Simulation summary

Formula & Symmetry & Theory & Remark & Magnetic moment [μB per formula unit] \\
\hline
Na6Hf2O7 & P-1 & r2SCAN & - & 0.00 \\
LaPS & P2$_1$/m & r2SCAN+rVV10 & - & 0.00 \\
manganese dichloride & P$\bar{1}$ & r2SCAN+U & - & 3.3 \\
ferrous oxide & Fm$\bar{3}$m & LDA & other calculations of this phase find no net moment & 3.71 \\
GaAu$_2$Mn & Fm$\bar{3}$m & rSCAN & another spin order may be lower & 4.21 \\
Au$_4$La$_3$ & R$\bar{3}$ & r2SCAN & - & 0.00 \\
HfH2Br2 & P-3m1 & optB86b-vdW & - & 0.00 \\
Sc2NiPt & Fm-3m & r2SCAN & - & 0.00 \\
SnMo3Se8 & R-3 & v2-sregTM & another spin order may be lower & 4.35 \\
DySBr & Pmmn & r2SCAN+rVV10 & 4f moments left out & 0.00 \\
Fe$_2$RuCr & P4/mmm & PBEsol & doubtful & 1.59 \\
silver tetrabromomercurate(II) & Cmmm & r2SCAN+rVV10 & - & 0.00 \\
Tb2Co2Tl & Cmmm & r2SCAN & 4f moments left out & 0.00 \\
Bi$_2$PTe$_3$IBr$_2$ & Cm & rev-vdW-DF2 & - & 0.00 \\
Ag$_4$In$_3$AlSe$_8$O$_{32}$ & C2/m & r2SCANh & - & 0.00 \\
MoGd$_2$LiO$_6$ & C2/m & r2SCAN & - & 0.00 \\